First-principles data

Compound & Symmetry & Method & Result \\
\hline
LiPbIrF6 & R3 & r²SCAN & cell volume V (hexagonal axes, Z = 3) 370.7 Å³ \\
ordered BeS₀.₅Te₀.₅ & I-42d, no. 122 & r²SCAN & cell volume V 291.0 Å³; number of atoms in the cell 16 \\
NbRuN2 & P-6 & GGA-PBEsol & cell volume V 129.3 Å³; number of atoms in the cell 12 \\
CoSnF₆ & R-3, no. 148 & MACE-MPA-0 (machine-learned potential) & cell volume V (hexagonal axes, 24 atoms) 358.7 Å³; volume per atom 14.95 Å³ \\
Zr₇TiPd₁₆Ga₈ & Fm-3m, no. 225 & r²SCAN & cell volume V 2085 Å³; number of formula units Z 4 \\
Rb₂BaMnI₆ & R-3, no. 148 & r2SCAN+U+rVV10 & cell volume V (hexagonal axes, Z = 3) 1356 Å³ \\
Mg2AgAl & P63/mmc & SevenNet-l3i5 (machine-learned potential) & cell volume V (Z = 2) 158.6 Å³; volume per atom 19.83 Å³ \\
PtPdSe₄ & C2/m, no. 12 & r2SCAN+D3(BJ) & cell volume V 242.4 Å³; number of atoms in the cell 12 \\
WMo & Cmmm, no. 65 & r²SCAN & cell volume V 63.08 Å³; number of formula units Z 2; volume per atom 15.77 Å³ \\
Kr & P6₃/mmc, no. 194 & rVV10 & cell volume V (2 atoms) 84.29 Å³; volume per atom 42.14 Å³ \\
Cs₂NpI₄Cl₂ & C2/m, no. 12 & r2SCAN+rVV10 & cell volume V 739.3 Å³; number of formula units Z 2 \\
AgZn₂InS₄ & I-42m, no. 121 & SevenNet-0 (machine-learned potential) & cell volume V 362.0 Å³; number of formula units Z 2 \\
CdPdIr2O6 & Cmmm & r²SCAN & cell volume V (Z = 2) 232.8 Å³ \\
PbCd2SeTe2 & I4/mmm & r²SCAN & cell volume V 341.7 Å³; number of atoms in the cell 12; volume per atom 28.47 Å³ \\
Y₂SbSe & P4/mmm, no. 123 & SCAN & cell volume V (4 atoms) 106.8 Å³ \\
cubic BaSnO3 & Pm-3m & r2SCAN+rVV10 & cell volume V 69.85 Å³; number of atoms in the cell 5; volume per atom 13.97 Å³ \\